formula & symmetry & system & functional & remark & formation enthalpy [eV per atom] \\
\hline
Ba₃HfSb₆Zr₂ & C2/m, #12 & - & BEEF-vdW & - & -0.76 \\
PrMnB4 & Pbam & - & r2SCAN meta-GGA & - & -0.47 \\
HfMg₂Pd₃ & P4/mmm, #123 & - & r2SCAN meta-GGA & - & -0.70 \\
BaF₇TiZn & P2₁/c, #14 & - & r2SCAN+U & - & -3.55 \\
La2P2SeS & Pnma & - & DFT (PBEsol) & - & -1.62 \\
AgBr₃I₂Tl₄ & C2/m, #12 & - & PET-MAD-S 1.6 (machine-learned potential) & - & -0.87 \\
Mg₃O₅Se & P1̄, #2 & - & r2SCAN+rVV10 & - & -2.28 \\
CaLi₂OS & P4/mmm, #123 & - & MS-PBEl & - & -1.92 \\
Al₂Ni₄ScZr & P6̄m2, #187 & - & r2SCAN meta-GGA & - & -0.61 \\
CGeY₃ & Pm3̄m, #221 & - & DFT-LDA & doubtful: it includes the strain energy of another functional's geometry & -0.64 \\
C₅CrTi₄ & R3̄m, #166 & - & revTPSS & - & -0.76 \\
Bi(N3)3 & P-1 & - & r2SCAN+rVV10 & - & 0.53 \\
Ag₃NiO₈Pd₃ & C2/m, #12 & - & r2SCAN+U & - & -0.52 \\
NpSbTe & P4/nmm, #129 & - & r2SCAN+rVV10 & - & -1.11 \\
NiSiZr & P6̄2m, #189 & - & mBEEF & - & -0.82 \\
BeCsSbTe₃ & P2₁/m, #11 & - & r2SCAN+rVV10 & - & -0.55 \\
Ni3CuZn4 & I4/mmm & - & r2SCAN meta-GGA & - & -0.21 \\
Cu2CdSiS2Te2 & Fmm2 & - & DFT-LDA & doubtful: it includes the strain energy of another functional's geometry & -0.30 \\
C₂Cl₂Hf₂NSc₂ & P3̄m1, #164 & - & r2SCAN meta-GGA & - & -1.71 \\
GeTe₄Zr & Cmc2₁, #36 & - & rev-vdW-DF2 & - & -0.52 \\
ordered Sr₀.₅Ca₀.₅AuBi & P3m1, #156 & 2/2 SL & HSE06 hybrid DFT & doubtful: it includes the strain energy of another functional's geometry & -0.77 \\
BeHgSi2As4 & I-4 & - & r2SCAN meta-GGA & - & -0.13 \\
CsY4Bi3Te2 & R-3m & - & r2SCAN+rVV10 & - & -1.35 \\
Hf2Zr2C3S & Cmmm & 1 + 1 superlattice & r2SCAN meta-GGA & - & -1.23 \\
C₁₀H₈As₃O₆V & C2, #5 & - & r2SCAN meta-GGA & doubtful: it includes the strain energy of another functional's geometry & -0.24 \\
Sr3BSbO3 & P63/mmc & - & r2SCAN meta-GGA & - & -2.59 \\
AgInNa₂Se₂ & P6̄m2, #187 & - & PET-OMat-S (machine-learned potential) & - & -0.48 \\
O₅PdRuY & Pnnm, #58 & - & r2SCAN meta-GGA & - & -1.75 \\
Y4HfN5 & I4/m & - & r2SCAN+rVV10 & - & -2.05 \\
La6RhAu2 & P21/c & - & r2SCAN meta-GGA & - & -0.59 \\
C₂Pd₆Si & P6̄, #174 & - & r2SCAN meta-GGA & - & 0.23 \\
Al₄CdPdY₂ & Amm2, #38 & - & OFR2 & doubtful: it includes the strain energy of another functional's geometry & -0.56 \\